First-principles data

| Compound | Space group | Case | Theory | Remark | Result |
|---|---|---|---|---|---|
| Mg2SeI2 | R-3m | - | HSE06+D3 | - | effective mass of electrons 0.42 m0 |
| SiC2N4(111)/WS2(0001) | - | - | r²SCAN+rVV10 | - | shortest interatomic distance across the interface 2.36 angstrom |
| F12H7Ir | C2/m, no. 12 | - | r²SCAN+rVV10 | - | E_form -1.7 eV/atom |
| CrNbN | P4/nmm | - | r2SCAN | - | interband ε_2 at 3 eV 22; interband ε_2 at 5 eV 13 |
| CuKS3Zr | Cmcm, no. 63 | vanadium substituting for zirconium | r²SCAN with HSE06 band edges | - | (+/0) level relative to the valence band maximum 0.12 eV; (+/0) level's depth below the conduction band minimum 1.37 eV; (0/-) level relative to the valence band maximum 0.60 eV; (0/-) level's depth below the conduction band minimum 0.88 eV; (-/2-) level relative to the valence band maximum 1.21 eV; (-/2-) level's depth below the conduction band minimum 0.28 eV |
| GaN5Y4 | Immm, no. 71 | fixed Sc4GaN5 cell | PBEsol | - | wavenumber of the lowest-lying optical phonon at the Brillouin zone centre (negative if imaginary) -201.5 cm⁻¹ |
| Ni5Pd3 | P4/mmm, no. 123 | - | r2SCAN | - | bare Drude plasma energy 6.10 eV; lowest unscreened intraband plasma energy over electric-field directions 5.34 eV; position of the lowest plasmon resonance 8.29 eV; plasmonic quality factor −ε_1/ε_2 at 633 nm 0.82; total solar absorptance of an opaque surface 25 %; daylight transmittance of a 10 nm film 22 % |
| orthorhombic lead chloride | - | - | r2SCAN | without LO-TO splitting | highest phonon wavenumber at q = 0 (without LO–TO splitting) 223 cm⁻¹ |